| Compound | Symmetry | Case | Functional | Result |
|---|---|---|---|---|
| CeBr₃Cl | C2/m | - | HSE | calculated Eg (direct) 1.92 eV; calculated electronic band gap Eg with SOC included 1.77 eV; calculated spin-orbit-corrected direct band-gap energy 1.80 eV |
| fcc ruthenium monohydride | - | Fe atom occupying a Ru lattice site, on 1 of 16 sublattice sites | HSE | substitution energy -0.3 eV |
| Cs₂Rb₃H₅ | C2/m | - | r2SCAN+rVV10 | electron density-of-states effective mass 0.84 m0; CB effective density of states at 300 K 1.9e+19 cm⁻³; splitting between the lowest and second-lowest conduction bands 0.67 eV; mh* 1.4 m0; hole density-of-states effective mass 1.9 m0; effective DOS Nv (T = 300 K) 6.7e+19 cm⁻³ |
| VAgAu₂ | P4/mmm | - | r2SCAN with spin–orbit coupling | mL(Ag) with spins along the c direction 0.002 μ_B; orbital magnetic moment of silver with spins along the a axis 0.004 μ_B |